Simulation summary

At the r2SCAN meta-GGA level, the (001) surface of Y2ZnO4 (space group C2/m) (ending in O over Y, from the bulk band edges) shows a valence band maximum below the vacuum level of 6.3 eV.

At the r2SCAN+U+rVV10 shifted to the HSE06 gap level, Tl2SrCrCl6 (space group #2) shows a n∞ of 1.82, an electronic dielectric constant of 3.32, a RI at 589 nm of 1.85, a birefringence in the long-wavelength limit of 0.020, a double refraction for 589 nm light of 0.022 and an Abbe no. of 36.

At the r2SCAN+rVV10 with HSE06 band edges level, monolayer GeS on TiN(110) (remark: the sheet didn't stay whole; this method failed a lab check: a barrier's change between two contacts, against spectra) shows an n-type Schottky barrier height of 1.409 eV and a p-type Schottky barrier height of 0.99 eV.

At the r2SCAN meta-GGA level, MnP-type FeP (space group #62) shows a stiffness coefficient c44 of 165 GPa, a stiffness coefficient c55 of 156 GPa and a stiffness coefficient c66 of 153 GPa.

At the DFT (PBEsol) level, ZnAl2Se4 (space group #121) ((110) biaxial strain, ε∥ = +2%, ε⊥ = 0) shows a lowest zone-center optical phonon frequency (negative if imaginary) of 85.36 cm⁻¹.

At the r2SCAN with HSE06 band edges level, the Si(111)/Nb3Rh interface (remark: this method failed its lab check) shows an n-type Schottky barrier height of 0.44 eV and a p-type Schottky barrier height of 0.68 eV.

At the r2SCAN meta-GGA level, La4Ag3O4S4 (space group #121) shows a real part of the dielectric function at 633 nm of 5.5 and an optical dielectric constant (imaginary part, 633 nm) of 0.55.

At the r2SCAN meta-GGA level, TaNbMo (space group #42) shows a ⟨V_Bader⟩(Ta) of 17.4 Å3, a ⟨V_Bader⟩(Nb) of 16.5 Å3 and a ⟨V_Bader⟩(Mo) of 17.6 Å3.

According to DFT (PBEsol), Y2Rh5P2 (space group #123) has a modulus of rigidity (Hill average) of 88.79 GPa, a Hill-averaged Young's modulus of 226.7 GPa, an elastic constant C11 of 278.6 GPa, an elastic constant C12 of 115.6 GPa, an elastic constant C13 of 120.8 GPa and an elastic constant C33 of 252.7 GPa.

At the r2SCAN+rVV10 level, Sr5SeS4 (space group C2/m) shows an incompressibility of 53 GPa.

According to r2SCAN meta-GGA, Bi14O16(SeO4)5 (space group #5) has an electron effective mass for density of states calculations of 1.0 m₀, a Nc at 300 K of 2.6e+19 per cm³, a spacing of the two lowest CBs of 0.12 eV, a hole effective mass of 8.0 m₀, a mdh* of 8.4 m₀ and a valence band effective density of states Nv at 300 K of 6.1e+20 per cm³.

According to r2SCAN meta-GGA, Ca3LaIn4 (space group #166) (remark: metallic, and in good metals electrons carry most of the heat) has a Pugh ratio (K/G) of 1.97, a compressional wave velocity of 3.69 km s⁻¹, a shear-wave speed cs of 2.03 km s⁻¹, a mean sound speed of 2.26 km s⁻¹, a TD of 219 K and a minimal lattice thermal conductivity (k_min) of 0.46 W/m·K.

At the r2SCAN with HSE06 band edges level, a Ni-for-Pb substitution in Pb2B2O5 (space group #1) (crystallographic site 1a located at 0.75, 0.49, 0.17) shows an unpaired-electron count n_unp at a net charge of 0 of 2 and an unpaired-electron count n_unp at a net charge of -1 of 1.

At the r2SCAN+SOC level, electrons in PtSO4 (space group P42/m) (remark: The electrons are so heavy that they may hop rather than move in bands, which the calculation assumes) shows a Seebeck coefficient S at T = 600 K and doping concentration 1e+18 cm⁻³ of -826 μV K⁻¹, a Seebeck coefficient S at T = 600 K and doping concentration 1e+19 cm⁻³ of -627 μV K⁻¹, a Seebeck coefficient S at T = 600 K and doping concentration 1e+20 cm⁻³ of -429 μV K⁻¹ and a Seebeck coefficient S at T = 600 K and doping concentration 1e+21 cm⁻³ of -232 μV K⁻¹.

According to r2SCAN+rVV10, W3MoTe6Se2 (space group #187) has a phonon free energy Fph(50 K) of 29 meV/atom, a phonon free energy Fph(100 K) of 25 meV/atom, a phonon free energy Fph(200 K) of 4 meV/atom, a phonon free energy Fph(298 K) of -27 meV/atom, a phonon free energy Fph(600 K) of -166 meV/atom and a phonon free energy Fph(1000 K) of -409 meV/atom.

At the r2SCAN with HSE06 band edges level, an O antisite on the F site in BaWTeO5F2 (space group #14) (crystallographic site 4e, x/a = 0.42, y/b = 0.03, z/c = 0.6) shows a spectral width of the emission at T = 300 K (e⁻ capture, initial q = 0) of 0.79 eV.

At the r2SCAN meta-GGA level, SmPdCd (space group #189) shows a stiffness coefficient c11 of 119 GPa, a stiffness coefficient c12 of 72.5 GPa, a stiffness coefficient c13 of 73.6 GPa, a stiffness coefficient c33 of 103 GPa and a stiffness coefficient c44 of 33.0 GPa.

At the PET-OMat-S (machine-learned potential) level, TaRuNiCu (space group #47) shows a lowest zone-center optical phonon frequency (negative if imaginary) of 135.6 cm⁻¹.

According to r2SCAN with HSE06 band edges, a vacancy on the Na sublattice in NaErO2 (space group #15) (crystallographic site 4e, x/a = 0, y/b = 0.06, z/c = 0.25) (remark: further charges may be stable) has a spectral width of the emission at T = 300 K (e⁻ capture, initial q = 0) of 0.62 eV.

According to r2SCAN+SOC, La2Ni16In (space group #160) has a magnetocrystalline anisotropy coefficient of 0.50 MJ/m³, a magnetic anisotropy energy (MAE) of 0.049 meV per magnetic atom, a μ₀H_a of 4.4 T, a magnetic hardness parameter √(K/(μ₀M_s²)) of 2.76, an upper limit of the energy product of 17 kJ/m³ and a magnetization due to electron spin of 0.29 T.

According to r2SCAN+SOC, holes in the valence band of Y3CuGeSe7 (space group #173) has a Seebeck coefficient S at T = 600 K and doping concentration 1e+18 cm⁻³ of 601 μV K⁻¹, a Seebeck coefficient S at T = 600 K and doping concentration 1e+19 cm⁻³ of 404 μV K⁻¹, a Seebeck coefficient S at T = 600 K and doping concentration 1e+20 cm⁻³ of 218 μV K⁻¹ and a Seebeck coefficient S at T = 600 K and doping concentration 1e+21 cm⁻³ of 72 μV K⁻¹.

According to r2SCAN meta-GGA, LaPd4In2 (space group #139) has an a-axis lattice constant of 6.849 angstrom, a lattice constant c of 5.750 angstrom, a mass density of 9.779 g cm⁻³, an average nearest-neighbor distance of 2.805 angstrom and a minimum atomic pair distance r_min of 2.759 angstrom.

At the r2SCAN+U+rVV10 level, CsVBr3 (space group P63/mmc) shows a stiffness coefficient c11 of 36.4 GPa, a stiffness coefficient c12 of 11.9 GPa, a stiffness coefficient c13 of 8.4 GPa, a stiffness coefficient c33 of 46.5 GPa and a stiffness coefficient c44 of 5.5 GPa.

At the r2SCAN meta-GGA level, Co4Ni4Ir (space group I4/mmm) shows an average Co Bader charge of 0.17 e, an average Ni Bader charge of 0.00 e and an average Ir Bader charge of -0.66 e.